Calculated properties

With r2SCAN, we obtain for YScPd2Al4 in Amm2 a formation energy per atom of -0.8 eV/atom.